DFT results

La$_{6}$Ga$_{2}$N in C2/m | r2SCAN | imaginary part of the interband dielectric function at 3 eV 8.7 | imaginary part of the interband dielectric function at 5 eV 6.3
Cd$_{4}$SnSe$_{5}$ in I4/mmm, under uniaxial strain of -0.75% in the [110] direction | r2SCAN | electronic DOS in a window of about ±0.2 eV centered on the Fermi energy 0.123 states/eV per atom | energy relative to the unstrained structure 0.409 meV/atom | σ$_{uniaxial}$ (tensile > 0) -0.667 GPa